r²SCAN gives SrNb3O6 (space group P-6) a unit cell volume (70 atoms) of 999.6 Å³.